Computed values

At the r2SCAN meta-GGA level, Mg2Ir5InB2 (P4/mbm) shows a reflectivity at 450 nm of 46 %, a reflectivity at 550 nm of 46 %, a reflectivity at 633 nm of 46 % and a reflectivity at 650 nm of 46 %.

At the HSE06 hybrid DFT level, BaPdPt2Si2 (P-3m1) shows a calculated energy gap of 0.00 eV.

According to optB88-vdW, Lu at the Ca position in pyrochlore Ca2Ru2O7 (on 1 of 8 sublattice sites) has a DOS near EF (about ±0.4 eV) of 0.620 states/eV per atom.

At the r²SCAN+rVV10 level, TlUSe3 (C2/m) shows a V/N of 31.0 Å3/atom.

At the r2SCAN meta-GGA level, RbScO2 (R-3m) shows an average partial charge on rubidium by Bader partitioning of 0.81 e, an average partial charge on scandium by Bader partitioning of 2.07 e and an average partial charge on oxygen by Bader partitioning of -1.44 e.

At the rVV10 level, a two-dimensional (2D) nanosheet of InS (R-3m) (3-layer-thick film) shows a surface ionisation energy of 6.08 eV.

According to r2SCAN meta-GGA, CuAl3P2Se2 (P-4m2) (300 K) has a cubic anharmonic force as a percentage of the harmonic force at classical thermal displacements of 18, a 4ph percentage of the scattering rate of heat-carrying modes of 13 and an off-diagonal contribution to lattice thermal conductivity in percent of 1.

At the r²SCAN+rVV10 level, C10H14CoN2O10P2 (P21/c) shows a calculated Eg (direct) of 1.61 eV.